Simulation summary

1. LiBa2ReN4 (P21/m), Re vacancy, in the growth that favours it most: r2SCAN with HSE06 band edges formation energy in the +3 charge state with the Fermi level at the valence band maximum -1.94 eV, formation energy in the 0 charge state with the Fermi level at the valence band maximum 3.37 eV
2. Pd$_{8}$Cu (I4/mmm): PBEsol (remark: without LO-TO splitting) ω$_{max}$(Γ) 213 cm⁻¹